Computed values

formula	symmetry	theory	result
Cd4SnTe5	R-3m	r²SCAN	unit cell volume (hexagonal axes, 30 atoms) 864.7 Å³
NbW2Mo3	C2/m	PET-MAD-S 1.6 (machine-learned potential)	unit cell volume 194.0 Å³; number of atoms in the cell 12; volume per atom 16.16 Å³
Fe2CoNi3	P2/m	LDA	unit cell volume (Z = 1) 61.62 Å³
BaYCrNiO5	P4mm	PET-OMat-S (machine-learned potential)	unit cell volume (9 atoms) 118.2 Å³
rubidium hyperoxide	I4/mmm	PET-OMAD-S (machine-learned potential)	unit cell volume 113.2 Å³; number of formula units Z 2
PdPtIn3	P2/m	PBEsol	unit cell volume (Z = 2) 197.5 Å³
half-Heusler ZrPtSn	-	PET-OMAD-S (machine-learned potential)	unit cell volume 254.1 Å³; number of formula units Z 4; volume per atom 21.18 Å³
Nb3MoRu5Co3	Pmm2	MACE-MPA-0 (machine-learned potential)	unit cell volume 171.4 Å³; number of formula units Z 1; volume per atom 14.28 Å³